Computed values

[DFT-PBEsol] cubic Mg₂Sc intermetallic (No. 227): lowest zone-center optical phonon frequency (negative if imaginary) = 101.4 cm⁻¹